Calculations on CaMg$_7$O$_8$ (space group Fmmm) with DFT-HSE06 yield a unit cell volume (64 atoms) of 632.3 Å³.
With MACE-MPA-0 (machine-learned potential), we obtain for Fe$_3$C (triiron carbide) (space group Pnma) a unit cell volume (Z = 4) of 152.6 Å³.
With DFT-r2SCAN, we obtain for AgGaMg$_2$Se$_4$ (space group Pmn2$_1$) a unit cell volume of 410.6 Å³ and a number of atoms in the cell of 16.
With DFT-PBEsol, we obtain for MoSTe (space group Imma) a unit cell volume of 236.4 Å³, a number of atoms in the cell of 12 and a volume per atom of 19.70 Å³.
With rVV10, we obtain for Sc2Ge (space group P-3m1) a unit cell volume (3 atoms) of 75.32 Å³.
With DFT-r2SCAN, we obtain for CaFe5 (space group P6/mmm) a unit cell volume (Z = 1) of 92.30 Å³ and a volume per atom of 15.38 Å³.
With rev-vdW-DF2, we obtain for NaHSe (sodium hydroselenide) (space group I4mm) a unit cell volume of 132.3 Å³, a number of formula units Z of 2 and a volume per atom of 22.06 Å³.
Calculations on CaTi2O4 (space group Pnma) with r2SCAN+U yield a unit cell volume of 310.2 Å³ and a number of formula units Z of 4.
With rev-vdW-DF2, we obtain for Sb2Bi2Se3Te3 (space group Cm) a unit cell volume of 615.7 Å³, a number of atoms in the cell of 20 and a volume per atom of 30.79 Å³.
With DFT-PBEsol, we obtain for O$_4$TaTi (space group R$\bar{3}$m) a unit cell volume (hexagonal axes) of 176.3 Å³ and a number of atoms in the cell of 18.
With DFT-r2SCAN, we obtain for metanatrolite (Al$_2$Na$_2$O$_{10}$Si$_3$) (space group C2) a unit cell volume of 848.6 Å³, a number of formula units Z of 4 and a volume per atom of 12.48 Å³.
Calculations on CuIrTi$_6$ (space group I4/mmm) with DFT-r2SCAN yield a unit cell volume (16 atoms) of 252.0 Å³.
With DFT-r2SCAN, we obtain for RhRu (space group P$\bar{6}$m2) a unit cell volume of 27.30 Å³, a number of atoms in the cell of 2 and a volume per atom of 13.65 Å³.
Calculations on C$_3$NbTa$_2$ (space group P$\bar{6}$) with revPBE yield a unit cell volume of 74.27 Å³, a number of formula units Z of 1 and a volume per atom of 12.38 Å³.
With DFT-PBE, we obtain for NbY (space group R$\bar{3}$m) a unit cell volume (hexagonal axes, 6 atoms) of 140.3 Å³.
With DFT-r2SCAN, we obtain for hcp copper a unit cell volume of 22.90 Å³ and a number of atoms in the cell of 2.